DFT results

At the r2SCAN level, Pt3Ni4W in No. 12 shows an elastic constant (C11) of 359 GPa, an elastic constant (C12) of 215 GPa, an elastic constant (C13) of 164 GPa, an elastic constant (C22) of 371 GPa, an elastic constant (C23) of 220 GPa and an elastic constant (C33) of 392 GPa.
At the r2SCAN level, Lu2O in No. 164 shows a bulk modulus of 99 GPa.
According to LDA, Sn2CaRb2Se4 in No. 12 has a calculated smallest direct gap of 0.748 eV.
At the CHGNet 0.3.0 (machine-learned potential) level, Al2Fe7 in No. 164 (pressurized to 6 GPa) shows a lowest optical phonon at the zone centre (negative if imaginary) of 76.62 cm⁻¹.
According to r2SCAN, Ag3AuSe2 in I4132 has a band edge's slope at 300 K (conduction edge at a fixed lattice) of -0.08 meV/K, a band edge's zero point shift (conduction edge at a fixed lattice) of -12 meV and a band edge's shift at 300 K (conduction edge at a fixed lattice) of -32 meV.
According to r2SCAN+rVV10, PuAgKBr5 in No. 15 has an electron mass (along c) of 6.3 m_e.
According to r2SCAN, Al2Sr2GeO7 in No. 4 has a rms displacement at 298 K (Sr, a) of 0.082 Å, a rms displacement at 298 K (Sr, b) of 0.088 Å, a rms displacement at 298 K (Sr, c) of 0.088 Å, a rms displacement at 298 K (Al, a) of 0.074 Å, a rms displacement at 298 K (Al, b) of 0.069 Å and a rms displacement at 298 K (Al, c) of 0.068 Å.
According to HSE06 with spin–orbit coupling, Re4Si7 in Cm has a undoped Seebeck coefficient with scattering by density of states (300 K) of 270 μV/K, a undoped Seebeck coefficient with scattering by density of states (600 K) of 105 μV/K and a undoped Seebeck coefficient with scattering by density of states (900 K) of 68 μV/K.